First-principles data

LuPt2Si2 (I4/mmm) was studied in r²SCAN, where its total spin moment per formula unit equals 0.00 μB.
KV4O10 (Cmcm) was studied in HSE06+D3, where its total spin moment per formula unit equals 0.20 μB.
Within GGA-PBEsol, Zn5NiV4O16 (C2/m) (remark: another spin order may be lower) is found to have a total spin moment per formula unit of 2.00 μB.
CsCl-type AlDy was studied in DFT-LDA (remark: other calculations of this phase find no net moment), where its total spin moment per formula unit equals 5.16 μB.
MnNiRh3 (Pnma, #62) was studied in r²SCAN, where its total spin moment per formula unit equals 0.00 μB.
Within PBEsol+U, Cl4Fr2I2Mn (I4/mmm, #139) (remark: another spin order may be lower) is found to have a total spin moment per formula unit of 3.00 μB.
AlGa2Mn3 (Cmmm, #65) was studied in r²SCAN, where its total spin moment per formula unit equals 0.00 μB.
Cd3Mg3Rh2 (P-62m, #189) was studied in r²SCAN, where its total spin moment per formula unit equals 0.00 μB.